{"compound": "Ir6NiCr5", "space_group": "Immm", "method": "r²SCAN", "density of states at the Fermi energy including spin-orbit interaction [per eV per atom]": 0.83, "spin-orbit-corrected cohesive energy E_coh [eV atom⁻¹]": 5.25}
{"compound": "Sn2Pt3Ca", "space_group": "P6/mmm", "method": "r²SCAN", "density of states at the Fermi energy including spin-orbit interaction [per eV per atom]": 0.62}